Computed values

r2SCAN meta-GGA gives CrNi14Al (space group P4/mmm) a states at the Fermi level per eV per atom of its element (Cr 3d) of 0.87, a states at the Fermi level per eV per atom of its element (Ni 3d) of 0.94 and a states at the Fermi level per eV per atom of its element (Al 3p) of 0.18.

r2SCAN meta-GGA gives La2Rh4Ga3Al (space group P-4m2) a states at the Fermi level per eV per atom of its element (La 5d) of 0.53, a states at the Fermi level per eV per atom of its element (La 4f) of 0.070, a states at the Fermi level per eV per atom of its element (Rh 4d) of 0.33, a states at the Fermi level per eV per atom of its element (Ga 4s) of 0.051, a states at the Fermi level per eV per atom of its element (Ga 4p) of 0.33 and a states at the Fermi level per eV per atom of its element (Al 3p) of 0.45.

r2SCAN meta-GGA gives Mn3FeSi4 (space group R3) a states at the Fermi level per eV per atom of its element (Mn 3d) of 0.49, a states at the Fermi level per eV per atom of its element (Fe 3d) of 0.53 and a states at the Fermi level per eV per atom of its element (Si 3p) of 0.054.

r2SCAN meta-GGA gives orthorhombic AlAu3Ba4 (space group Pmm2) a states at the Fermi level per eV per atom of its element (Ba 5d) of 0.72, a states at the Fermi level per eV per atom of its element (Au 5d) of 0.042 and a states at the Fermi level per eV per atom of its element (Al 3p) of 0.71.

r2SCAN meta-GGA predicts that Sc8Zn2In (space group C2/m) has a states at the Fermi level per eV per atom of its element (Sc 3d) of 0.88, a states at the Fermi level per eV per atom of its element (Zn 3d) of 0.015, a states at the Fermi level per eV per atom of its element (In 5s) of 0.015 and a states at the Fermi level per eV per atom of its element (In 5p) of 0.35.

r2SCAN meta-GGA predicts that orthorhombic Cu3Hf2Sc3 (space group Immm) has a states at the Fermi level per eV per atom of its element (Sc 3d) of 0.98, a states at the Fermi level per eV per atom of its element (Hf 5d) of 1.10 and a states at the Fermi level per eV per atom of its element (Cu 3d) of 0.17.

r2SCAN meta-GGA predicts that RuRhPt (space group I4mm) has a states at the Fermi level per eV per atom of its element (Ru 4d) of 1.05, a states at the Fermi level per eV per atom of its element (Rh 4d) of 0.80 and a states at the Fermi level per eV per atom of its element (Pt 5d) of 0.54.

r2SCAN meta-GGA gives CuAg3Au2 (space group P-1) a states at the Fermi level per eV per atom of its element (Cu 3d) of 0.094, a states at the Fermi level per eV per atom of its element (Ag 4d) of 0.043 and a states at the Fermi level per eV per atom of its element (Au 5d) of 0.074.

r2SCAN meta-GGA predicts that monoclinic AsGaRh2 (space group P21/c) has a states at the Fermi level per eV per atom of its element (Rh 4d) of 0.45, a states at the Fermi level per eV per atom of its element (Ga 4s) of 0.052, a states at the Fermi level per eV per atom of its element (Ga 4p) of 0.29, a states at the Fermi level per eV per atom of its element (As 4s) of 0.048 and a states at the Fermi level per eV per atom of its element (As 4p) of 0.26.

r2SCAN meta-GGA gives orthorhombic HfZr3 (space group Pmm2) a states at the Fermi level per eV per atom of its element (Hf 5d) of 0.54 and a states at the Fermi level per eV per atom of its element (Zr 4d) of 0.66.

r²SCAN+rVV10 gives orthorhombic La3P2Se (space group Immm) a states at the Fermi level per eV per atom of its element (La 5d) of 0.45, a states at the Fermi level per eV per atom of its element (La 4f) of 0.067, a states at the Fermi level per eV per atom of its element (P 3p) of 0.068 and a states at the Fermi level per eV per atom of its element (Se 4p) of 0.045.

r2SCAN meta-GGA gives cubic GaPtRhZn (space group F-43m) a states at the Fermi level per eV per atom of its element (Rh 4d) of 1.12, a states at the Fermi level per eV per atom of its element (Pt 5d) of 0.48, a states at the Fermi level per eV per atom of its element (Zn 3d) of 0.008, a states at the Fermi level per eV per atom of its element (Ga 4s) of 0.035 and a states at the Fermi level per eV per atom of its element (Ga 4p) of 0.45.

r2SCAN meta-GGA predicts that cubic Fe4MnRu (space group F-43m) has a states at the Fermi level per eV per atom of its element (Mn 3d) of 0.32, a states at the Fermi level per eV per atom of its element (Fe 3d) of 0.73 and a states at the Fermi level per eV per atom of its element (Ru 4d) of 0.74.

r2SCAN meta-GGA gives monoclinic AsBi2Pt6 (space group C2/m) a states at the Fermi level per eV per atom of its element (Pt 5d) of 0.63, a states at the Fermi level per eV per atom of its element (Bi 6s) of 0.037, a states at the Fermi level per eV per atom of its element (Bi 6p) of 0.48, a states at the Fermi level per eV per atom of its element (As 4s) of 0.14 and a states at the Fermi level per eV per atom of its element (As 4p) of 0.44.

r2SCAN meta-GGA gives orthorhombic NiPdTa (space group Cmcm) a states at the Fermi level per eV per atom of its element (Ta 5d) of 0.86, a states at the Fermi level per eV per atom of its element (Ni 3d) of 0.49 and a states at the Fermi level per eV per atom of its element (Pd 4d) of 0.21.

r2SCAN meta-GGA gives tetragonal As2GdNi2 (space group I4/mmm) a states at the Fermi level per eV per atom of its element (Gd 5d) of 0.33, a states at the Fermi level per eV per atom of its element (Gd 4f) of 0.064, a states at the Fermi level per eV per atom of its element (Ni 3d) of 0.40, a states at the Fermi level per eV per atom of its element (As 4s) of 0.023 and a states at the Fermi level per eV per atom of its element (As 4p) of 0.19.